Computed values

AgBeF5 (space group P4/n) by r2SCAN → largest site-resolved magnetic moment 0.83 μB, magnetization 0.00 T, FM stabilisation energy against the most favourable competing order -84 meV per magnetic atom
ordered Na0.5Li0.5BeF3 (space group Pbca) by HSE06 → calculated VBM–CBM gap 10.10 eV
NdLiO2 (space group P-4m2) by PBEsol, harmonic → minimum PBEsol ω_opt at Γ (< 0 if imaginary) 242 cm⁻¹, highest Γ-point phonon frequency without LO-TO splitting (PBEsol) 435 cm⁻¹, minimum phonon wavenumber over wave vectors that double the unit cell (DFT-PBEsol, negative when imaginary) -49 cm⁻¹, largest imaginary phonon frequency from PBEsol (shown as negative, 0 if none) -49 cm⁻¹, ω_max (PBEsol phonons) 640 cm⁻¹
Tl2HgSe4 (space group Pmn21) by r2SCAN+rVV10 → bulk modulus K 31 GPa
AcRbO2 (space group R-3m) by DD-r2SCANH with spin-orbit coupling → minimum direct energy gap less the fundamental gap with the dielectric-dependent hybrid DD-r²SCANH 0.35 eV
In2SeS (space group R3m), sheet, 2 layers by LDA → cleavage energy E_cl 0.25 J/m2
Sn2Li9Si (space group P2/m) by r2SCAN → mass density 2.69 g cm⁻³, signed distance to the hull of all other phases (positive above) 14 meV per atom, cohesive energy 2.48 eV per atom, Fermi-level density of states 0.15 per eV per atom
Ni5GeTe2 (space group I4/mmm) by r2SCAN+rVV10 → volume per atom 15.9 Å^3/atom
Ta3K2Br9 (space group C2/m) by HSE06 → calculated VBM–CBM gap 1.75 eV
FeO (space group Immm), start: HSE06 by spin-polarised G₀W₀@HSE06 → HSE06+G0W0 offset of the lowest empty d level above the conduction band minimum 1.10 eV
Ti3N4 (space group Pm-3m) by r2SCAN → mass density 4.67 g cm⁻³, cohesive energy 6.16 eV per atom, Fermi-level density of states 0.34 per eV per atom
IrZrSb (space group F-43m) by PBE → ΔH_f -0.95 eV per atom
Co7Sc4Ge6 (space group Im-3m) by r2SCAN → mass density 7.19 g cm⁻³
Mn6PdAu2 (space group I4/mmm) by r2SCAN → largest site-resolved magnetic moment 4.00 μB, magnetization 0.00 T, absolute DOS spin polarization at E_F 0.0 %, FM stabilisation energy against the most favourable competing order -351 meV per magnetic atom
zinc-blende AlP (space group F-43m) by PBE → effective mass of electrons 0.33 mₑ
K2PtC2 (space group P-3m1) by WC → lowest q = 0 optical phonon frequency ν_opt (minus sign if imaginary) 53.68 cm⁻¹